## BaCO3 (space group R3m)
DFT (r2SCAN) results
frequency of the highest polar LO mode: 1525 cm^-1